First-principles data

We ran DFT (r2SCAN) on ZrNbSi in I4/mmm and found that its cell volume per atom is 18 Å^3/atom.
We ran DFT (r2SCAN) on Mg4TiPd5 in P4/mmm and found that its cell volume per atom is 16 Å^3/atom.
When orthorhombic NbVMo$_{2}$ in Imm2 is calculated with PET-OMAD-S (machine-learned potential), the cell volume per atom is 15 Å^3/atom.
We ran hybrid DFT (HSE06) on tetragonal Sc$_{5}$SiTe$_{4}$ in I4/m and found that its cell volume per atom is 24 Å^3/atom.